Calculated properties

formula, space group, theory, result
intermetallic MnRhCuAu, "I-4m2, #119", r2SCAN meta-GGA, energy above hull 34 meV/atom; cohesive energy 4.20 eV/atom; states at Fermi level 0.56 per eV per atom; unenhanced Sommerfeld coefficient 5.32 mJ/(mol K²); density 12.17 g/cm³; formation energy with spin-orbit coupling -0.220 eV/atom
Ca2CoZn2, Immm, PBEsol+DMFT, electronic heat capacity coefficient γ 11.230 mJ/(mol K²)